Simulation summary

FNTh (R-3m, No. 166)
functional: r2SCAN+rVV10
atomic volume: 16 Å³/atom

AsBiNiO5 (0 0 1) surface (P-1, No. 2), outermost layer a half layer of BiO, subsurface a half layer of BiO and O, from the bulk band edges
functional: r2SCAN+U
surface electron affinity (EA): 2.1 eV

Al5Ir2 (Cccm, No. 66)
functional: r2SCAN meta-GGA
colour parameter L*: 74
a* (CIELAB colour): -2
b* (CIELAB color): 2
CIELAB chroma C*: 3

F2OTl4 (I-42m, No. 121)
functional: r2SCAN + SOC
r2SCAN+SOC band gap: 1.20 eV

Sc4Ag3In2 (C2/m)
functional: r2SCAN meta-GGA
net spin moment: 0.0 μB/atom

AsCaPt (I4_1md, No. 109)
functional: r2SCAN meta-GGA
mean atoms-in-molecules (AIM) charge on Ca: 1.47 e
mean atoms-in-molecules (AIM) charge on Pt: -1.00 e
mean atoms-in-molecules (AIM) charge on As: -0.47 e

ZB AsGa, (Si_{Ga}–B_{Ga}) defect complex
functional: HSE06 hybrid DFT
spin magnetic moment in the +1 charge state: 0 μB

monoclinic O2Zr, (O_{i}–Ta_{Zr}) defect complex
functional: r2SCAN meta-GGA
remark: Ta_Zr–O_i(+1) is lower with its parts further apart
(+2/+1) defect level above the top of the valence band: 0.34 eV
(+1/-1) defect level above the top of the valence band: 1.36 eV

BiCd2O6Sb (R-3, No. 148)
functional: SCAN+rVV10
electron effective mass: 0.75 m_0

BCu3S4 (I-42m, No. 121)
functional: r2SCAN meta-GGA
G-modulus: 39.2 GPa
elastic modulus: 104 GPa
transverse contraction ratio: 0.33
volumetric mass density: 4.37 g/cm³
hydrostatic bulk modulus: 103 GPa
elastic anisotropy index Aᵁ: 0.68

orthorhombic CrO4V, start: r²SCAN
functional: spin-polarised G0W0 from r2SCAN (with r2SCAN+U's spin-orbit coupling added)
Eg (r²SCAN+G₀W₀+SOC): 3.32 eV
CBM exchange splitting Δex (G₀W₀/r²SCAN + SOC): 0.00 eV
energy of the lowest unoccupied d level above the conduction band minimum (G0W0 on r2SCAN, with SOC): 0.00 eV

B4KN4 (R-3m, No. 166)
functional: r2SCAN+rVV10
atomic volume: 18 Å³/atom